Within EAM (force field), Co2Pt3Cu (space group P4/mmm, tetragonal) is found to have a cell volume V (Z = 1) of 77.17 Å³.